Simulation summary

According to r²SCAN, AlPdTb [Pnma] has an interband imaginary permittivity ε″ at 3 eV of 9.0 and an interband imaginary permittivity ε″ at 5 eV of 8.0.
At the r²SCAN level, MnZrP [Pnma] shows a formation enthalpy of -1.10 eV atom⁻¹.
At the HSE level, V$_4$Hf$_2$CN$_5$ [P3m1] (at the lattice parameters of Hf$_2$Ti$_4$CN$_5$) shows a mean density of states in a window of roughly ±0.4 eV centred on E$_F$ of 0.430 states/eV per atom.
At the HSE level, Br on O's site in amorphous ZrO2 (mean over sites) (remark: this method failed its lab check; a learned potential made the glass; only 3 of 6 sites gave a value) shows an effective U for charge state 0 of -0.20 eV.